Calculated properties

Calculations on the TaV$_4$W(111) surface [No. 216] (terminated by Ta over V) with DFT-r2SCAN yield a work function Φ of 4.06 eV.